## Ni<sub>6</sub>Co<sub>5</sub>Pt (space group Pm, no. 6)
DFT-PBEsol results
total magnetic moment per atom: 1.04 Bohr magnetons per atom

## Co<sub>2</sub>Pt<sub>3</sub>Ni (0001) surface (space group P-3m1, no. 164), thickness t = 19.3 Å
r2SCAN+rVV10 results
total magnetic moment per atom: 0.96 Bohr magnetons per atom

## Tl<sub>3</sub>Sc<sub>2</sub>VSe<sub>6</sub> (space group C2/m, no. 12)
r2SCAN+rVV10 results
total magnetic moment per atom: 0.17 Bohr magnetons per atom

## MnTe<sub>2</sub> (space group C2/m, no. 12)
DFT-HSE06 results
total magnetic moment per atom: 1.05 Bohr magnetons per atom

## Fe<sub>2</sub>AgS<sub>4</sub> (space group Fd-3m, no. 227)
DFT-PBEsol results
remark: not the ground state
total magnetic moment per atom: 0.34 Bohr magnetons per atom

## FeCrSe<sub>4</sub> (space group C2/m, no. 12)
r2SCAN+rVV10 results
total magnetic moment per atom: 0.00 Bohr magnetons per atom

## CrVF<sub>5</sub> (space group C2/c, no. 15)
r2SCAN+U results
total magnetic moment per atom: 0.00 Bohr magnetons per atom
measured: saturation moment per atom 0.123 μB

## Fe<sub>2</sub>RuPt<sub>8</sub> (space group C2/m, no. 12)
DFT-r2SCAN results
total magnetic moment per atom: 1.04 Bohr magnetons per atom